Calculated properties

r²SCAN with HSE06's shift gives (HfO2)0.562(ZrO2)0.315(La2O3)0.124 glass (remark: a learned potential made the glass) a calculated Tauc gap of 5.252 eV and a refractive index at 633 nm of 2.092.

r²SCAN with HSE06's shift gives (Al2O3)0.55(La2O3)0.252(ZrO2)0.198 glass (remark: a learned potential made the glass) a calculated Tauc gap of 5.780 eV and a refractive index at 633 nm of 1.849.

r²SCAN with HSE06's shift predicts that Ge40Si13Se47 glass (at.%) (remark: a learned potential made the glass; this method failed a lab check: Tauc gap, between like materials) has a calculated Tauc gap of 1.060 eV.

r²SCAN with HSE06's shift predicts that amorphous Sb51Ge12Se37 (remark: a learned potential made the glass; this method failed a lab check: Tauc gap, between like materials) has a calculated Tauc gap of 0.520 eV.

r²SCAN with HSE06's shift gives (SiO2)0.718(Al2O3)0.192(P2O5)0.09 glass (remark: a learned potential made the glass) a calculated Tauc gap of 7.142 eV and a refractive index at 633 nm of 1.501.

r²SCAN with HSE06's shift predicts that (Y2O3)0.369(ZrO2)0.462(Al2O3)0.169 glass (remark: a learned potential made the glass) has a calculated Tauc gap of 5.377 eV and a refractive index at 633 nm of 1.995.

r²SCAN with HSE06's shift gives (Al2O3)0.7(Ta2O5)0.21(La2O3)0.09 glass (remark: a learned potential made the glass) a calculated Tauc gap of 5.048 eV and a refractive index at 633 nm of 1.851.

r²SCAN with HSE06's shift gives In14Sb34S52 glass (at.%) (remark: a learned potential made the glass; this method failed a lab check: Tauc gap, between like materials) a calculated Tauc gap of 0.897 eV.

r²SCAN with HSE06's shift predicts that Si0.72Al0.28O1.284N0.384 glass (remark: a learned potential made the glass) has a calculated Tauc gap of 6.15 eV and a refractive index at 633 nm of 1.655.

r²SCAN with HSE06's shift gives Ge21Sb29S50 glass (at.%) (remark: a learned potential made the glass; this method failed a lab check: Tauc gap, between like materials) a calculated Tauc gap of 1.190 eV.

r²SCAN with HSE06's shift gives (ZrO2)0.427(SiO2)0.292(HfO2)0.24(La2O3)0.042 glass (remark: a learned potential made the glass) a calculated Tauc gap of 5.50 eV and a refractive index at 633 nm of 1.980.

r²SCAN with HSE06's shift predicts that (La2O3)0.358(Al2O3)0.192(HfO2)0.333(Nb2O5)0.117 glass (remark: a learned potential made the glass) has a calculated Tauc gap of 4.654 eV and a refractive index at 633 nm of 2.017.

r²SCAN with HSE06's shift gives Ge14Sb9Te77 glass (at.%) (remark: a learned potential made the glass; this method failed a lab check: Tauc gap, between like materials) a calculated Tauc gap of 0.593 eV.

r²SCAN with HSE06's shift gives amorphous Hf80Sc14Y6 oxide (remark: a learned potential made the glass) a calculated Tauc gap of 5.398 eV and a refractive index at 633 nm of 2.091.